First-principles data

Crystal & Space group & Case & Theory & Magnetic moment per atom [μB per atom] \\
\hline
L21 Pd2HfIn & - & - & revPBE+D3 & 0.00 \\
ZnNi9O10 & P-1 & - & r²SCAN+U & 0.10 \\
Co7Pt & Fm-3m & - & r2SCAN meta-GGA & 1.73 \\
Cr2Te2BrI & Pmm2 & spins alternating (010) planes & r²SCAN+rVV10 & 0.01 \\
Li7BiS2 & Pnma & - & r²SCAN+rVV10 & 0.00 \\
Mo3NiPt2 & P21/m & - & r2SCAN meta-GGA & 0.00 \\
Ti2CBi & R-3m & - & r2SCAN meta-GGA & 0.08 \\
Sc3Bi2Te & C2/m & - & r²SCAN+rVV10 & 0.00 \\